| Formula | System | Method | Remark | Result |
|---|---|---|---|---|
| a-Al-N (50 at.% N, balance Al) | nitrogen-site hydrogen (H_N), ⟨…⟩ over sites | HSE | this method missed its lab check in oxides; a learned potential made the glass; only 2 of 6 sites gave a value | ε_vert(+1→+2) − E_VBM 0.29 eV; vertical CTL (+1 → +2) depth from the CBM 3.22 eV; ε_vert(+1→0) − E_VBM 2.95 eV; vertical CTL (+1 → 0) depth from the CBM 0.57 eV |
| a-Si-N-O (40 at.% N and 20 at.% O, balance Si) | silicon-site nickel (Ni_Si), ⟨…⟩ over sites | HSE | this method missed its lab check in oxides; a learned potential made the glass | ε_vert(0→-1) − E_VBM 2.09 eV; vertical CTL (0 → -1) depth from the CBM 2.72 eV; ε_vert(-1→-2) − E_VBM 3.52 eV; vertical CTL (-1 → -2) depth from the CBM 1.17 eV |
| a-O-Al (40 at.% Al, balance O) | aluminum-site scandium (Sc_Al), ⟨…⟩ over sites | HSE | this method missed its lab check; a learned potential made the glass | ε_vert(-1→0) − E_VBM 3.96 eV; vertical CTL (-1 → 0) depth from the CBM 1.50 eV |
| amorphous SiO2 | As on O's site, mean over sites | HSE | this method missed its lab check; a learned potential made the glass; HSE06 spreads holes too much in silica | ε_vert(+1→0) − E_VBM 4.85 eV; vertical CTL (+1 → 0) depth from the CBM 2.64 eV; ε_vert(0→+1) − E_VBM 1.25 eV; vertical CTL (0 → +1) depth from the CBM 6.24 eV; ε_vert(0→-1) − E_VBM 6.05 eV; vertical CTL (0 → -1) depth from the CBM 1.44 eV |
| a-O-Zr-Si (16.7 at.% Zr and 16.7 at.% Si, balance O) | interstitial silver atom (Agᵢ), ⟨…⟩ over sites | HSE | this method missed its lab check; a learned potential made the glass | ε_vert(+2→+1) − E_VBM 1.84 eV; vertical CTL (+2 → +1) depth from the CBM 3.71 eV; ε_vert(0→+1) − E_VBM 2.96 eV; vertical CTL (0 → +1) depth from the CBM 2.65 eV |
| a-O-Hf (33.3 at.% Hf, balance O) | interstitial copper atom (Cuᵢ), ⟨…⟩ over sites | HSE | this method missed its lab check; a learned potential made the glass | ε_vert(+3→+2) − E_VBM 1.87 eV; vertical CTL (+3 → +2) depth from the CBM 3.71 eV; ε_vert(+2→+1) − E_VBM 3.54 eV; vertical CTL (+2 → +1) depth from the CBM 2.07 eV; ε_vert(+1→+2) − E_VBM 0.70 eV; vertical CTL (+1 → +2) depth from the CBM 4.92 eV |
| amorphous GeO2 | Cu on Ge's site, mean over sites | HSE | this method missed its lab check; a learned potential made the glass | ε_vert(-2→-1) − E_VBM 2.34 eV; vertical CTL (-2 → -1) depth from the CBM 2.90 eV |
| a-O-Ga (40 at.% Ga, balance O) | gallium-site molybdenum (Mo_Ga), ⟨…⟩ over sites | HSE | this method missed its lab check; a learned potential made the glass | ε_vert(0→+1) − E_VBM 2.14 eV; vertical CTL (0 → +1) depth from the CBM 1.61 eV; ε_vert(-1→0) − E_VBM 2.39 eV; vertical CTL (-1 → 0) depth from the CBM 1.35 eV |
| a-O-La-Al (20 at.% La and 20 at.% Al, balance O) | oxygen-site silicon (Si_O), ⟨…⟩ over sites | HSE | this method missed its lab check; a learned potential made the glass | ε_vert(-1→-2) − E_VBM 5.00 eV; vertical CTL (-1 → -2) depth from the CBM 0.27 eV; ε_vert(-2→-1) − E_VBM 2.79 eV; vertical CTL (-2 → -1) depth from the CBM 2.48 eV |